## tetragonal Ir-Rh-Co-Al compound Ir3RhCo4Al8 in No. 123
MACE-MPA-0 (machine-learned potential) results
cell volume (16 atoms): 204.2 Å³